Computed values

According to SOGGA11, Ga1 Mg1 Sr1 Zn2 [Imm2, No. 44] has a volume of the conventional unit cell (Z = 2) of 241.6 Å³. At the PBEsol level, C1 Ge1 Sn1 Ta1 [Pmm2, No. 25] shows a cell volume V of 76.83 Å³ and a number of formula units Z of 1. At the PBE level, Cr1 Hg2 O4 [I4/mmm, No. 139] shows a cell volume V of 182.7 Å³, a number of formula units Z of 2 and a volume per atom of 13.05 Å³. According to r2SCAN, ThCr2Si2-type BaRu2As2 [I4/mmm, No. 139] has a cell volume V (Z = 2) of 215.0 Å³. At the PET-OMat-S (machine-learned potential) level, Al2 Ni1 Ta1 [I4/mmm, No. 139] shows a cell volume V (Z = 2) of 118.8 Å³. At the r2SCAN level, Eu2 In1 [Pnma, No. 62] shows a unit cell volume of 405.7 Å³ and a number of atoms in the cell of 12. According to r2SCAN+rVV10, Cl1 Tl1 [Cmcm, No. 63] has a conventional cell volume (8 atoms) of 235.2 Å³. According to r2SCAN, Cd1 Mg1 S1 Se1 [P-4m2, No. 115] has a volume of the unit cell (8 atoms) of 205.5 Å³. According to AM05, Ti1 Zn7 [Fm-3m, No. 225] has a unit cell volume of 449.8 Å³ and a number of formula units Z of 4. At the rev-vdW-DF2 level, Se4 Ti1 Zr1 [P2/m, No. 10] shows a conventional cell volume of 139.5 Å³ and a number of formula units Z of 1. At the r2SCAN+U level, Cs1 Cu1 O1 [Ibca, No. 73] shows a unit cell volume (48 atoms) of 1166 Å³. At the r2SCAN+rVV10 level, Cs3LiAg2Te3 [Amm2] shows a unit-cell volume of 660.1 Å³ and a number of formula units Z of 2. According to HSEsol, Pd3 Sn1 [Fm-3m, No. 225] has a unit cell volume of 249.6 Å³ and a number of formula units Z of 4. At the r2SCAN level, F6 Ni1 Zr1 [R-3, No. 148] shows a unit cell volume (hexagonal axes, Z = 3) of 382.1 Å³ and a volume per atom of 15.92 Å³. At the r2SCAN level, Cr3S4-type FeTi2S4 [C2/m] shows a unit cell volume of 237.0 Å³ and a number of formula units Z of 2. At the LDA level, CdTe [Pnma] shows a volume of the unit cell (8 atoms) of 248.5 Å³. At the r2SCAN+rVV10 level, LaNbO4 [P21/c] shows a cell volume of 326.4 Å³, a number of atoms in the cell of 24 and a volume per atom of 13.60 Å³. At the HSE06 level, Co5 Ir1 [C2/m, No. 12] (remark: doubtful) shows a unit cell volume (Z = 2) of 148.9 Å³. According to LDA, Ba1 O6 Sn1 Sr1 Ti1 [Pmmm, No. 47] has a volume of the conventional unit cell (10 atoms) of 125.6 Å³. At the LDA level, Ga1 O4 Ta1 [P3121, No. 152] shows a unit-cell volume (18 atoms) of 304.5 Å³. At the r2SCAN level, Co1 Rh1 [Pmma, No. 51] shows a unit cell volume of 50.28 Å³ and a number of atoms in the cell of 4. At the MACE-MPA-0 (machine-learned potential) level, Cu3 O1 [P-31m, No. 162] shows a volume of the unit cell of 88.49 Å³, a number of atoms in the cell of 8 and a volume per atom of 11.06 Å³. According to Stillinger-Weber (force field), Cd4Te2SSe [Cm] has a conventional cell volume of 478.7 Å³ and a number of formula units Z of 2. At the r2SCAN+D3(BJ) level, Cd3 Hg5 O8 [P1, No. 1] shows a cell volume of 233.8 Å³ and a number of atoms in the cell of 16. At the r2SCAN level, Fe1 Ir3 Rh12 [P4/mmm, No. 123] shows a conventional cell volume of 219.8 Å³ and a number of atoms in the cell of 16. According to OFR2, Ir2Rh3Ag [P3m1] has a volume of the unit cell (Z = 1) of 85.75 Å³. At the MS1 level, BaPdO3 [P63mc] shows a unit-cell volume of 153.6 Å³ and a number of formula units Z of 2. At the PBEsol level, In1 S1 Se1 Y1 [R3m, No. 160] shows a unit-cell volume (hexagonal axes, Z = 3) of 313.4 Å³ and a volume per atom of 26.11 Å³. According to r2SCAN, As1 In3 P1 Sb1 [Pm, No. 6] has a cell volume (Z = 2) of 355.7 Å³. According to r2SCAN+rVV10, PNH3Cl3 [P21/m] has a unit cell volume (Z = 2) of 248.8 Å³. According to r2SCAN, Cu2 S4 Sc1 Y1 [P2/m, No. 10] has a volume of the unit cell of 155.8 Å³ and a number of formula units Z of 1. At the PBE level, Hg1 Pd1 Si2 [Cmcm, No. 63] shows a unit cell volume of 286.8 Å³, a number of formula units Z of 4 and a volume per atom of 17.93 Å³.